{"formula": "CaSn2O3", "sg": "Pnma", "xc": "r2SCAN+rVV10", "monolayer electron affinity χ [eV]": 2.68, "monolayer thickness excluding van der Waals radii [Å]": 4.08, "repeat distance per layer in the bulk [Å]": 6.97, "nearest atom-pair distance across the interlayer gap [Å]": 3.91}